Nb$_3$S$_4$Se$_4$W (Cm)
functional: PBE
remark: doubtful: it includes the strain energy of another functional's geometry
ΔE$_f$: -0.85 eV per atom

AgI$_2$Tl (I4/mcm)
functional: r2SCAN
ΔE$_f$: -0.65 eV per atom

BrHSi (Pnma)
functional: r2SCAN+rVV10
ΔE$_f$: -0.34 eV per atom

CaCu5-type Cu$_5$La (P6/mmm)
functional: r2SCAN+rVV10
ΔE$_f$: -0.13 eV per atom
expt.: formation enthalpy -75.7 kJ/mol, or -0.131 eV/atom (298 K)